First-principles data

When Ni₅TiP₆O₂₄ in R3, No. 146 is calculated with r2SCAN+U, the magnetization M is 0.06 μB/atom. We ran r2SCAN+rVV10 shifted to the HSE06 gap on CuGa₂Se₄O₁₂ in P2₁/c, No. 14 and found that its refractive index for 589 nm light polarised parallel to the b-axis is 1.83, its refractive index at 3° from [001] at a wavelength of 589 nm is 1.85 and its RI at 589 nm (almost normal to the bc plane) is 1.86. We ran r2SCAN+rVV10 on Sr5P3H in P63/mcm and found that its average electron effective mass is 0.79 m_e. When SnAu₄Pd in C2/m, No. 12 is calculated with r²SCAN, the ε″ (interband, 0.5 eV) is 83, the ε″ (interband, 0.75 eV) is 64, the ε″ (interband, 1 eV) is 41, the ε″ (interband, 1.25 eV) is 30, the ε″ (interband, 1.5 eV) is 21 and the ε″ (interband, 2 eV) is 15. We ran r²SCAN on Mg2Ni21P6 in Fm-3m and found that its ε″ (interband, 0.5 eV) is 65, its ε″ (interband, 0.75 eV) is 58, its ε″ (interband, 1 eV) is 42, its ε″ (interband, 1.25 eV) is 37, its ε″ (interband, 1.5 eV) is 27 and its ε″ (interband, 2 eV) is 16. When the ML PdS₂/Ti₃C₂Cl₂ interface is calculated with r2SCAN+rVV10, the work per unit area to rigidly separate the interface is 0.260 J m-2, the equilibrium interlayer distance d_eq is 3.143 angstrom, the work function Φ of the contact is 4.537 eV and the shift of the vacuum level caused by the 2D overlayer is 0.095 eV. We ran r²SCAN on K₂GeTe₃O₁₂ in R3̄m, No. 166 and found that its valence-band separation E_v1 − E_v2 is 0.07 eV. When CoHf₃Si₃ in C2/m, No. 12 is calculated with r²SCAN, the Hf-5d N(E_F) per eV per Hf atom is 0.48, the Co-3d N(E_F) per eV per Co atom is 0.60 and the Si-3p N(E_F) per eV per Si atom is 0.089. We ran r²SCAN on Nd₃WO₉B in P6₃, No. 173 (T = 600 K) and found that its a-axis lattice thermal conductivity of a single 100 nm grain is 1.4 W m⁻¹ K⁻¹, its lattice thermal conductivity along the b axis within a single 100 nm grain is 1.4 W m⁻¹ K⁻¹ and its lattice thermal conductivity along the c axis within a single 100 nm grain is 1.5 W m⁻¹ K⁻¹. We ran r2SCAN+U on PuU₂Rb₃O₉ in P3m1, No. 156 and found that its E_hull is 43 meV/atom and its ρ is 7.58 g/cm^3. We ran r²SCAN on Cr₂Te₃ (chromium(III) telluride) in P3̄1c, No. 163 and found that its ρ is 6.27 g/cm^3, its signed distance to the hull of all other phases (positive above) is -9 meV/atom, its energy of cohesion is 3.21 eV atom⁻¹ and its DOS at the Fermi level is 0.23 per eV per atom. Measurements on it find a density of 7 g/cm³. When LaPd2AlSn in P4/nmm is calculated with r²SCAN, the hyperbolic spectral bandwidth Δ(ħω) is 0.00 eV and the average imaginary part of the interband relative permittivity (800–2500 nm) is 41. We ran HSE06 on the N-H pair (N_{O}–Hᵢ) in θ-alumina and found that its metastable (2+/+) defect level above the top of the valence band is 0.97 eV, its metastable (2+/+) defect level below the bottom of the conduction band is 5.60 eV, its metastable (+/0) defect level above the top of the valence band is 0.55 eV, its metastable (+/0) defect level below the bottom of the conduction band is 6.02 eV, its metastable (-/2-) defect level above the top of the valence band is 4.73 eV and its metastable (-/2-) defect level below the bottom of the conduction band is 1.84 eV. We ran r2SCAN+rVV10 on C₁₂H₃₄Gd₂N₂O₂₆P₄ in P1̄, No. 2 and found that its splitting between the top valence band and the next same-spin band is 0.09 eV and its splitting between the highest spin-up and highest spin-down valence states is 0.01 eV. We ran r²SCAN on a dilute Sc solute in Mo₂Ta₂C₃ in C2/m, No. 12 and found that its enthalpy of solution of Sc is -2.18 eV, its solution energy of Sc at the solubility limit is 0.06 eV and its relaxation volume of the Sc solute is 0.7 Å³. When ZnCoZr in Cmcm, No. 63 is calculated with HISS, the lowest optical phonon frequency at Γ (imaginary shown as negative) is 127.2 cm⁻¹. We ran r²SCAN on Li4Pu3ZrSe8 in R-3m and found that its Zr–Se nearest-neighbor distance is 2.76 angstrom, its Li–Se nearest-neighbor distance is 2.81 angstrom and its Pu–Se nearest-neighbor distance is 2.90 angstrom. When Tl4HfTiO6 in Amm2 is calculated with r2SCAN with independent particles and HSE06's gap, where absorption reaches 1 per μm (remark: 1.33 eV above the gap), the photon energy at which the absorption coefficient reaches 1 μm⁻¹ is 3.64 eV. When BaRbBr₃ in Pnma, No. 62 is calculated with r2SCAN+rVV10, the mean atomic volume is 37.2 Å3/atom. We ran r2SCAN+rVV10 shifted to the HSE06 gap on PaNd₃K₃S₈ in R3̄m, No. 166 and found that its RI at 589 nm (polarization ⊥ c) is 2.12 and its refractive index n_c at 589 nm is 2.03. When Bi₂SrO₆ in P6₃/mcm, No. 193 is calculated with r²SCAN, the vib. free energy (50 K) is 58 meV/atom, the vib. free energy (100 K) is 55 meV/atom, the vib. free energy (200 K) is 43 meV/atom, the vib. free energy (298 K) is 23 meV/atom, the vib. free energy (600 K) is -78 meV/atom and the vib. free energy (1000 K) is -266 meV/atom. When La₂GeSi₃ in Pmm2, No. 25 is calculated with r²SCAN, the V_zz at the Ge nucleus is -10.4 ×10²¹ V/m², the EFG asymmetry (Ge) is 0.47, the Ge quadrupolar coupling constant C_Q (absolute value) is 49.3 MHz and the highest NQR transition frequency for Ge is 8.07 MHz. When holes in TeSe2O6 in P21/c is calculated with r2SCAN + spin-orbit coupling, the maximum S²σ/τ at 300 K is 12 ×10¹⁰ W/(m K² s), the maximum S²σ/τ at 600 K is 28 ×10¹⁰ W/(m K² s) and the maximum S²σ/τ at 900 K is 41 ×10¹⁰ W/(m K² s). We ran MACE-MPA-0 (machine-learned potential) on Mn₃Cr₂V in P4/mmm, No. 123 (remark: without LO-TO splitting) and found that its ω_max(Γ) is 265 cm⁻¹.